Mg2VO3(PO4) [Cm] by DFT (r2SCAN) -> electron effective mass 11.00 m₀
monoclinic LiH₃NCl [P2₁, no. 4] by r²SCAN+D3(BJ) -> electron effective mass 0.52 m₀
monoclinic Ga₆Se₅S [Cm, no. 8] by DFT (LDA) -> electron effective mass 0.11 m₀
Fr2MoBr6 [Fm-3m] by r²SCAN+U+rVV10 -> electron effective mass 4.80 m₀